Compound	Space group	System	Functional	Result
Sc2Ti2Cu8In3Ga	I4/mmm	-	PET-OMat-S (machine-learned potential)	shear modulus (Hill average) 19.52 GPa; Young's modulus (Hill average) 54.38 GPa; highest zone-centre vibration of the computed cell 252.2 cm⁻¹; energy of mixing from ScTiCu4In2 and ScTiCu4Ga2 in the P4/mmm structure 8.640 meV/atom; Poisson's ratio (Hill average) 0.393; longitudinal speed of sound in a polycrystal 3.952 km/s
Cd2SnPbPAs3	No. 1	-	HSE06	shear modulus (Hill average) 25.96 GPa; Young's modulus (Hill average) 67.09 GPa; Poisson's ratio (Hill average) 0.292; longitudinal speed of sound in a polycrystal 3.871 km/s; transverse speed of sound in a polycrystal 2.098 km/s; elastic Debye temperature 228.5 K
ZnAg2SiTe4	No. 121	-	PET-OMat-S+D3(BJ) (machine-learned potential)	shear modulus (Hill average) 15.30 GPa; Young's modulus (Hill average) 41.54 GPa; elastic constant C11 59.18 GPa; elastic constant C12 40.15 GPa; elastic constant C13 43.70 GPa; elastic constant C33 66.18 GPa
MgZr4Cu	No. 123	-	EAM (force field)	shear modulus (Hill average) 32.82 GPa; Young's modulus (Hill average) 88.49 GPa; elastic constant C11 132.6 GPa; elastic constant C12 66.54 GPa; elastic constant C13 90.90 GPa; elastic constant C33 112.4 GPa
Zr3CN	No. 148	-	SevenNet-l3i5 (machine-learned potential)	shear modulus (Hill average) 66.85 GPa; Young's modulus (Hill average) 178.6 GPa; elastic constant C11 263.1 GPa; elastic constant C12 132.3 GPa; elastic constant C13 142.8 GPa; elastic constant C33 272.6 GPa
CsKPdH2	No. 160	-	PET-OMat-S (machine-learned potential)	shear modulus (Hill average) 4.06 GPa; Young's modulus (Hill average) 10.87 GPa; elastic constant C11 15.93 GPa; elastic constant C12 9.64 GPa; elastic constant C13 7.47 GPa; elastic constant C33 21.05 GPa
Hf3ZrCN3	Pmmm	-	MACE-MPA-0 (machine-learned potential)	shear modulus (Hill average) 168.1 GPa; Young's modulus (Hill average) 421.4 GPa; Poisson's ratio (Hill average) 0.253; longitudinal speed of sound in a polycrystal 6.552 km/s; transverse speed of sound in a polycrystal 3.766 km/s; elastic Debye temperature 545.1 K
Rb3K2LiSb2	R-3m	-	PBEsol	shear modulus (Hill average) 6.13 GPa; Young's modulus (Hill average) 15.90 GPa; elastic constant C11 27.84 GPa; elastic constant C12 10.02 GPa; elastic constant C13 2.64 GPa
Sc4PbAsTe2	No. 10	-	PET-OMat-S (machine-learned potential)	shear modulus (Hill average) 33.98 GPa; Young's modulus (Hill average) 86.56 GPa; Poisson's ratio (Hill average) 0.274; longitudinal speed of sound in a polycrystal 4.258 km/s; transverse speed of sound in a polycrystal 2.376 km/s; elastic Debye temperature 270.3 K
CdHgMg2SSe3	No. 8	-	PET-OMAD-S (machine-learned potential)	shear modulus (Hill average) 13.32 GPa; Young's modulus (Hill average) 36.72 GPa; highest zone-centre vibration of the computed cell 339.4 cm⁻¹; energy of mixing from Cd2Mg2SSe3 and Hg2Mg2SSe3 in the P3m1 structure 1.606 meV/atom; Poisson's ratio (Hill average) 0.378; longitudinal speed of sound in a polycrystal 3.701 km/s
ordered Cd0.75Zn0.25Se	No. 160	-	Stillinger-Weber (force field)	shear modulus (Hill average) 30.23 GPa; Young's modulus (Hill average) 77.03 GPa; elastic constant C11 105.4 GPa; elastic constant C12 38.13 GPa; elastic constant C13 32.02 GPa; elastic constant C33 97.09 GPa
Ca2Li2SeTeF2	P4mm	-	SevenNet-0 (machine-learned potential)	shear modulus (Hill average) 20.28 GPa; Young's modulus (Hill average) 52.97 GPa; elastic constant C11 80.00 GPa; elastic constant C12 26.36 GPa; elastic constant C13 31.16 GPa; elastic constant C33 72.17 GPa
ordered GaP0.375Sb0.625	No. 156	-	PET-OMAD-S (machine-learned potential)	shear modulus (Hill average) 29.50 GPa; Young's modulus (Hill average) 75.40 GPa; elastic constant C11 96.07 GPa; elastic constant C12 39.91 GPa; elastic constant C13 29.40 GPa; elastic constant C33 120.9 GPa
SrAu2Zn2	No. 129	lattice parameters set to SrAu2Al2 values	MACE-MPA-0 (machine-learned potential)	shear modulus (Hill average) 12.91 GPa; Young's modulus (Hill average) 36.12 GPa; elastic constant C11 84.65 GPa; elastic constant C12 33.72 GPa; elastic constant C13 58.80 GPa; elastic constant C33 72.07 GPa
BiPO4	No. 88	-	PET-OMAD-S (machine-learned potential)	shear modulus (Hill average) 37.08 GPa; Young's modulus (Hill average) 102.4 GPa; elastic constant C11 215.5 GPa; elastic constant C12 137.7 GPa; elastic constant C13 100.7 GPa; elastic constant C33 186.8 GPa
LaAuO	P4/nmm	-	PBEsol	shear modulus (Hill average) 20.66 GPa; Young's modulus (Hill average) 57.27 GPa; elastic constant C11 128.3 GPa; elastic constant C12 58.70 GPa; elastic constant C13 64.27 GPa; elastic constant C33 124.0 GPa